First-principles data

Within r2SCAN meta-GGA, Nd2WO6 (P212121) (at 600 K) is found to have a lattice heat conductivity of 1.8 W/m·K, a lattice thermal conductivity κ$_l$ in the absence of isotopic disorder of 1.8 W/m·K, a lattice thermal conductivity κ$_L$ for 100 nm grains of 1.5 W/m·K, a phonon thermal diffusivity D$_{ph}$ of 0.66 mm²/s, a volumetric heat capacity at constant volume of 2.71 MJ/(m³ K) and a heat-capacity-weighted anharmonic phonon linewidth as a percentage of frequency of 5.2.

Zr$_3$CaN$_4$ (No. 194) was studied in r2SCAN meta-GGA, where its average volume per atom equals 12.6 Å3/atom.

Within r2SCAN meta-GGA, AlTi$_2$Si$_3$ (No. 38) is found to have a current spin polarization P (majority minus minority) of 0.00 %, a minimum plasma energy ħω_p over all directions of 2.61 eV, an ω$_p$ (maximum over directions) of 4.20 eV, a ρλ product of 22.2 10⁻¹⁶ Ω m², a (ρλ)_min (best transport axis) of 15.2 10⁻¹⁶ Ω m² and a ρλ along the worst axis of 30.6 10⁻¹⁶ Ω m².

Within HSE06+BSE, WAl$_2$O$_6$ (No. 162) is found to have a binding energy of the lowest Q = 0 exciton of 1.013 eV, an optical gap (lowest bright exciton) of 3.518 eV and a refractive index at 589 nm including excitonic effects of 2.322.

Within r²SCAN+U, CuSO$_4$ (No. 15) is found to have a maximum on-site magnetic moment of 0.76 μB, a magnetization of 0.00 T and an energy gain of the FM state over the most stable alternative spin configuration of -10 meV per magnetic atom. When CuSO4 (CuSO4 type, Pnma) is measured, the ordered moment is 0.8 μB (for Cu, neutron diffraction).

Within HSE06 hybrid DFT, NaHgAuS2 (Pccm) is found to have a theoretical minimum direct band gap of 2.81 eV, a theoretical E$_g$^SOC of 2.52 eV and a theoretical minimum direct band gap with spin-orbit coupling of 2.78 eV.

Within DFT (PBEsol), SnNi$_2$As(001) surface (No. 59) (t$_{film}$ = 13.0 Å) is found to have an electron work function of 4.45 eV.

NbSnBaRbO$_6$ (No. 216) was studied in r2SCAN meta-GGA, where its density equals 6.45 g cm⁻³ and its cohesion energy equals 5.54 eV/atom.

Within SevenNet-0 (machine-learned potential), Mn substituting for Cu in GdAgCu4 (F-43m) (1 in 16) is found to have a ΔE$_{sub}$ of 0.61 eV.

Ga$_2$Zn$_6$Mg (No. 71) was studied in r2SCAN meta-GGA, where its EFG V$_{zz}$ (Mg) equals 0.13 ×10²¹ V/m², its η of the EFG at Mg equals 0.14, its magnitude of C$_Q$(Mg) equals 0.609 MHz, its max. NQR freq. (Mg) equals 0.182 MHz, its EFG V$_{zz}$ (Ga) equals 3.84 ×10²¹ V/m² and its η of the EFG at Ga equals 0.94.

Cs4La3NpS8 (R-3m) was studied in r²SCAN+rVV10, where its n(Cs 5p) per atom summed over filled states equals 6.0, its mean energy of the filled cesium 5p states measured from the valence band edge equals -9.27 eV, its n(La 5d) per atom summed over filled states equals 1.7, its n(La 4f) per atom summed over filled states equals 0.2, its mean energy of the filled lanthanum 4f states measured from the valence band edge equals -2.15 eV and its n(Np 6d) per atom summed over filled states equals 1.9.

Within r2SCAN meta-GGA, AlI$_3$O$_9$ (No. 173) (remark: signs depend on the cell's orientation) is found to have an e$_{14}$ of -0.04 C m⁻², an e$_{15}$ of 0.96 C m⁻², an e$_{31}$ of 0.90 C m⁻² and an e$_{33}$ of 1.26 C m⁻².

TiMnCaSrO$_6$ (No. 28) was studied in r²SCAN+U shifted to the HSE06 gap, where its RI at 589 nm (along a) equals 2.64, its refractive index at 589 nm for light polarized along b equals 2.67 and its refractive index n$_c$ at 589 nm equals 2.50.

K$_2$SrCuN$_6$O$_{12}$ (No. 69) was studied in r2SCAN meta-GGA, where its bulk-to-shear modulus ratio equals 2.50, its longitudinal wave speed c$_L$ equals 4.32 km s⁻¹, its transverse wave speed c$_T$ equals 2.21 km s⁻¹, its average acoustic velocity equals 2.48 km s⁻¹, its Debye temp. equals 311 K and its κ$_L$,min equals 0.86 W/m·K.

Within r²SCAN+rVV10, SnBa$_2$CsS$_4$Cl (No. 140) (temperature: 300 K) is found to have a percentage ratio of third-order to harmonic forces under classical thermal sampling of 21, a Γ$_{4ph}$ as a percentage of Γ$_{total}$ for heat-carrying phonons of 8 and a Wigner coherence term as a percentage of total κ$_L$ of 15.

amorphous Sn78In22 oxide was studied in r²SCAN with HSE06's shift (remark: a learned potential made the glass), where its index of refraction (n) for 633 nm light equals 2.077.